Computed values

r2SCAN gives SrNiF6 (R-3m) a cell volume (hexagonal axes, 24 atoms) of 289.7 Å³.

PBEsol gives AlGa$_{2}$NAs$_{2}$ (Imm2, No. 44) a cell volume of 215.6 Å³ and a number of atoms in the cell of 12.

r2SCAN predicts that Cs$_{3}$CuO$_{3}$ (Cmcm, No. 63) has a cell volume (28 atoms) of 697.8 Å³ and a volume per atom of 24.92 Å³.

r2SCAN gives La$_{2}$IrPtZn$_{4}$ (Amm2, No. 38) a cell volume (Z = 2) of 320.2 Å³ and a volume per atom of 20.01 Å³.

BEEF-vdW gives NaVSi2O6 (C2/c) a cell volume (Z = 4) of 442.4 Å³.

r²SCAN+rVV10 predicts that skutterudite Sn$_{3}$Ir$_{2}$Se$_{3}$ has a cell volume (hexagonal axes) of 2176 Å³ and a number of formula units Z of 12.

r2SCAN predicts that HfMnZn$_{2}$ (P2$_{1}$, No. 4) has a cell volume (24 atoms) of 379.9 Å³.

PBE predicts that wurtzite ZnSe (P6$_{3}$mc, No. 186) has a cell volume (Z = 2) of 94.31 Å³ and a volume per atom of 23.58 Å³.

r²SCAN+rVV10 gives Na$_{2}$Li$_{2}$TeO$_{5}$ (C2/m, No. 12) a cell volume of 221.2 Å³ and a number of atoms in the cell of 20.

PBEsol predicts that Co$_{2}$FeAl (Fm$\bar{3}$m, No. 225) has a cell volume (16 atoms) of 177.9 Å³.

r2SCAN gives Co2TaGa (Fm-3m) a cell volume (Z = 4) of 206.2 Å³.

r²SCAN+rVV10 gives LuZn3AuSe5 (P3m1) a cell volume (10 atoms) of 234.1 Å³ and a volume per atom of 23.41 Å³.

PBE+D3(BJ) gives HfZrS$_{4}$ (P2/m, No. 10) a cell volume of 129.9 Å³, a number of formula units Z of 1 and a volume per atom of 21.65 Å³.

rev-vdW-DF2 predicts that ordered GeS$_{0.5}$Se$_{0.5}$ (P2$_{1}$/m, No. 11) has a cell volume of 178.5 Å³ and a number of atoms in the cell of 8.

TM predicts that Zr$_{3}$FeRh$_{2}$ (P4/mmm, No. 123) has a cell volume of 101.9 Å³ and a number of atoms in the cell of 6.

r²SCAN+rVV10 gives KHgPS$_{4}$ (I$\bar{4}$, No. 82) (remark: doubtful: it relaxed to a cell whose proportions differ from the given one's by over 8%) a cell volume (Z = 2) of 408.2 Å³.

r2SCAN predicts that cubic elpasolite Cs$_{2}$NaYF$_{6}$ has a cell volume of 735.6 Å³ and a number of atoms in the cell of 40.

LDA predicts that rock-salt PbSe (Fm-3m) has a cell volume (8 atoms) of 219.8 Å³.

SevenNet-0 (machine-learned potential) gives Mn$_{5}$CuGe$_{2}$ (Amm2, No. 38) (remark: doubtful: it relaxed to a cell whose proportions differ from the given one's by over 8%) a cell volume of 198.3 Å³ and a number of formula units Z of 2.

PBEsol gives TiNb$_{2}$Cu (P4mm, No. 99) a cell volume (Z = 1) of 63.05 Å³ and a volume per atom of 15.76 Å³.

SOGGA gives BaZn$_{2}$AgSi (I4mm, No. 107) a cell volume (10 atoms) of 206.2 Å³.

r²SCAN+U gives Ni$_{2}$MnF$_{6}$ (P$\bar{4}$2$_{1}$m, No. 113) a cell volume of 212.6 Å³ and a number of formula units Z of 2.

SevenNet-0 (machine-learned potential) gives ordered Ir$_{2}$Si$_{0.5}$Ge$_{0.5}$ (Pmn2$_{1}$, No. 31) (remark: doubtful: it relaxed to a cell whose proportions differ from the given one's by over 8%) a cell volume of 175.2 Å³ and a number of atoms in the cell of 12.

rVV10 predicts that AlS (C2/m) has a cell volume (Z = 4) of 178.8 Å³.